## YRh2B2C (I4/mmm, no. 139), pressure: 20 GPa
PET-OMat-S (machine-learned potential) results
remark: without LO-TO splitting
maximum zone-center phonon frequency (no LO-TO splitting): 1389 cm^-1

## Y3ScO (Pm-3m, no. 221)
MACE-MPA-0 (machine-learned potential) results
cell volume per atom: 23.4 Å³/atom

## CrPaZrO6 (P-31c, no. 163)
HSE results
computed bandgap: 3.53 eV

## Sr2CuPtO6 (R-3, no. 148)
HSE results
highest Cu on-site moment magnitude within atom-centered spheres: 0.96 μB
highest Pt on-site moment magnitude within atom-centered spheres: 0.45 μB
highest O on-site moment magnitude within atom-centered spheres: 0.24 μB